crystal & symmetry & functional & result \\
\hline
titanite-type CaAlSiO4F & - & r2SCAN & electron effective mass mn* (density of states) 0.50 m₀; conduction band effective density of states Nc at 300 K 8.9e+18 cm^-3; E_CB2 − E_CB1 1.53 eV; hole mass 3.8 m₀; mdh* 3.8 m₀; effective density of states at the valence band edge at 300 K 1.9e+20 cm^-3 \\
monoclinic GeOSe & Cc, no. 9 & r2SCAN & electron effective mass mn* (density of states) 0.44 m₀; conduction band effective density of states Nc at 300 K 7.4e+18 cm^-3; E_CB2 − E_CB1 2.15 eV; hole mass 1.2 m₀; mdh* 1.2 m₀; effective density of states at the valence band edge at 300 K 3.2e+19 cm^-3 \\
monoclinic Bi3Mn2O7 & P2_1, no. 4 & r2SCAN+U & electron effective mass mn* (density of states) 2.1 m₀; conduction band effective density of states Nc at 300 K 7.4e+19 cm^-3; energy difference from the first conduction band to the next with the same spin 1.01 eV; hole mass 3.6 m₀; mdh* 11 m₀; effective density of states at the valence band edge at 300 K 9.4e+20 cm^-3 \\
cubic Y3Au3Bi4 & I-43d, no. 220 & r2SCAN+rVV10 & electron effective mass mn* (density of states) 0.60 m₀; conduction band effective density of states Nc at 300 K 1.2e+19 cm^-3; E_CB2 − E_CB1 0.32 eV; hole mass 0.93 m₀; mdh* 4.7 m₀; effective density of states at the valence band edge at 300 K 2.5e+20 cm^-3 \\
monoclinic K3Bi2PuTe6 & C2/m, no. 12 & r2SCAN+rVV10 & electron effective mass mn* (density of states) 12 m₀; conduction band effective density of states Nc at 300 K 1.1e+21 cm^-3; energy difference from the first conduction band to the next with the same spin 0.00 eV; mdh* 19 m₀; effective density of states at the valence band edge at 300 K 2.1e+21 cm^-3; spacing between the uppermost valence band and the next one of like spin 0.11 eV \\
Ca2PbF8 & C2/m & r2SCAN & electron effective mass mn* (density of states) 1.0 m₀; conduction band effective density of states Nc at 300 K 2.6e+19 cm^-3; hole mass 9.0 m₀; mdh* 18 m₀; effective density of states at the valence band edge at 300 K 1.9e+21 cm^-3; energy separation between the two highest valence bands 0.00 eV \\
rhombohedral IrTe6I3 & R-3c, no. 167 & r2SCAN+rVV10 & electron effective mass mn* (density of states) 0.67 m₀; conduction band effective density of states Nc at 300 K 1.4e+19 cm^-3; E_CB2 − E_CB1 0.38 eV; hole mass 0.45 m₀; mdh* 2.2 m₀; effective density of states at the valence band edge at 300 K 7.9e+19 cm^-3 \\
LaYTeO6 & P-31c & r2SCAN & electron effective mass mn* (density of states) 3.7 m₀; conduction band effective density of states Nc at 300 K 1.8e+20 cm^-3; E_CB2 − E_CB1 0.19 eV; hole mass 4.2 m₀; mdh* 8.2 m₀; effective density of states at the valence band edge at 300 K 5.9e+20 cm^-3 \\
breyite (CaSiO3) & P-1, no. 2 & r2SCAN & electron effective mass mn* (density of states) 0.51 m₀; conduction band effective density of states Nc at 300 K 9e+18 cm^-3; E_CB2 − E_CB1 1.09 eV; hole mass 3.1 m₀; mdh* 7.7 m₀; effective density of states at the valence band edge at 300 K 5.3e+20 cm^-3 \\
monoclinic CsBe2P3O10 & C2/c, no. 15 & r2SCAN & electron effective mass mn* (density of states) 0.53 m₀; conduction band effective density of states Nc at 300 K 9.8e+18 cm^-3; E_CB2 − E_CB1 1.56 eV; mdh* 25 m₀; effective density of states at the valence band edge at 300 K 3.2e+21 cm^-3; energy separation between the two highest valence bands 0.00 eV \\
NaYbAs2O7 & C2 & r2SCAN & electron effective mass mn* (density of states) 17 m₀; conduction band effective density of states Nc at 300 K 1.8e+21 cm^-3; energy difference from the first conduction band to the next with the same spin 2.78 eV; energy offset to the CBM of the other spin channel 2.85 eV; hole mass 12 m₀; mdh* 7.9 m₀ \\
rhombohedral Na4Pa3TaN8 & R-3m, no. 166 & r2SCAN & electron effective mass mn* (density of states) 7.9 m₀; conduction band effective density of states Nc at 300 K 5.5e+20 cm^-3; E_CB2 − E_CB1 0.05 eV; hole mass 0.84 m₀; mdh* 1.8 m₀; effective density of states at the valence band edge at 300 K 5.9e+19 cm^-3 \\
RbLi2Mg2F7 & I4/mmm & r2SCAN & electron effective mass mn* (density of states) 0.56 m₀; conduction band effective density of states Nc at 300 K 1e+19 cm^-3; E_CB2 − E_CB1 1.86 eV; hole mass 3.5 m₀; mdh* 7.4 m₀; effective density of states at the valence band edge at 300 K 5e+20 cm^-3 \\
triclinic La4MgTi3O12 & P-1, no. 2 & r2SCAN+U & electron effective mass mn* (density of states) 3.2 m₀; conduction band effective density of states Nc at 300 K 1.4e+20 cm^-3; energy difference from the first conduction band to the next with the same spin 0.05 eV; energy offset to the CBM of the other spin channel 0.10 eV; hole mass 6.4 m₀; mdh* 4.2 m₀ \\
trigonal SrRhAtO6 & P312, no. 149 & r2SCAN & electron effective mass mn* (density of states) 2.4 m₀; conduction band effective density of states Nc at 300 K 9.1e+19 cm^-3; E_CB2 − E_CB1 2.22 eV; hole mass 3.3 m₀; mdh* 7.0 m₀; effective density of states at the valence band edge at 300 K 4.6e+20 cm^-3 \\
rhombohedral Sn3PS4F3 & R3, no. 146 & r2SCAN & electron effective mass mn* (density of states) 1.6 m₀; conduction band effective density of states Nc at 300 K 4.9e+19 cm^-3; E_CB2 − E_CB1 0.40 eV; hole mass 1.7 m₀; mdh* 3.4 m₀; effective density of states at the valence band edge at 300 K 1.6e+20 cm^-3 \\